ZrTi2Nb6 in I4/mmm / PBE / unit cell volume: 332.3 Å³ / number of formula units Z: 2 / volume per atom: 18.46 Å³
Zn2MnTa2O8 in C2/c / r2SCAN+rVV10 / unit cell volume (Z = 4): 591.2 Å³
Tl2Ti2V2O11 in C2/m / PBE+U / conventional cell volume: 429.8 Å³ / number of formula units Z: 2
TaNb$_{5}$N$_{6}$ in Amm2, #38 / PBEsol / conventional cell volume (24 atoms): 255.5 Å³
In$_{6}$AlP$_{5}$As$_{2}$ in R3m, #160 / r²SCAN / cell volume V (hexagonal axes): 1080 Å³ / number of formula units Z: 3
BaSr$_{3}$Au$_{4}$Sn$_{2}$ in C2, #5 / r²SCAN / cell volume V: 565.1 Å³ / number of atoms in the cell: 20
TaRuAl in Imma, #74 / PBEsol / conventional cell volume: 180.1 Å³ / number of atoms in the cell: 12
InGa$_{3}$N$_{4}$ in Pmm2, #25 / GFN1-xTB (tight binding) / unit-cell volume: 110.5 Å³ / number of formula units Z: 1
CsGaSCl$_{2}$ in Pnma, #62 / HSE06 / unit-cell volume (Z = 4): 684.4 Å³ / volume per atom: 34.22 Å³
Ba3AsPS8 in P3m1 / PET-OMAD-S (machine-learned potential) / unit cell volume: 330.0 Å³ / number of atoms in the cell: 13
NbWSnP in Imm2, #44 / TM / unit cell volume (8 atoms): 139.8 Å³ / volume per atom: 17.47 Å³
Au$_{3}$Cu$_{5}$Sb$_{8}$ in P$\bar{3}$m1, #164 / vdW-DF-cx / unit cell volume: 338.8 Å³ / number of formula units Z: 1
WV in Pm$\bar{3}$m, #221 / HSE06 / cell volume: 28.54 Å³ / number of formula units Z: 1
CdMg$_{4}$SSe$_{4}$ in I$\bar{4}$m2, #119 / LDA / conventional cell volume: 509.9 Å³ / number of formula units Z: 2
CaI$_{2}$ in P$\bar{3}$m1, #164 / rVV10 / unit cell volume (3 atoms): 120.6 Å³
Al2PAs in R3m / PET-OMat-S (machine-learned potential) / volume of the unit cell (hexagonal axes, 12 atoms): 265.9 Å³ / volume per atom: 22.16 Å³
Rb$_{3}$Ta$_{2}$AsS$_{11}$ in Cc, #9 / HSE06 / unit cell volume: 1913 Å³ / number of formula units Z: 4
Rh$_{4}$SnSi$_{3}$ in Pm, #6 / r²SCAN / volume of the conventional unit cell: 119.9 Å³ / number of formula units Z: 1
rhombohedral NaNbO$_{3}$ in R3c, #161 / RPBE / conventional cell volume (hexagonal axes): 383.1 Å³ / number of atoms in the cell: 30 / volume per atom: 12.77 Å³
Zr$_{8}$Ti$_{2}$Sb$_{7}$ in P312, #149 / r²SCAN / volume of the conventional unit cell (17 atoms): 368.9 Å³ / volume per atom: 21.70 Å³
Cd$_{5}$Cu$_{3}$ in I4mm, #107 / PBEsol / unit cell volume: 266.7 Å³ / number of formula units Z: 2 / volume per atom: 16.67 Å³
Mo$_{3}$Co$_{3}$Al$_{2}$ in R32, #155 / PET-OMat-S (machine-learned potential) / cell volume V (hexagonal axes, Z = 3): 324.4 Å³
NiPt$_{3}$Si$_{4}$ in P2$_{1}$/m, #11 / r²SCAN / unit cell volume (Z = 2): 229.1 Å³
MgSO4 in Pnma / MACE-MPA-0 (machine-learned potential) / unit cell volume (24 atoms): 281.4 Å³